Calculated properties

crystal  symmetry  functional  result
SnInAg10  C2/m, no. 12  PET-OMat-S (machine-learned potential)  unit-cell volume (Z = 2) 449.2 Å³; volume per atom 18.72 Å³
Sr2LiNaF6  P21/c, no. 14  r2SCAN meta-GGA  unit-cell volume 263.6 Å³; number of formula units Z 2; volume per atom 13.18 Å³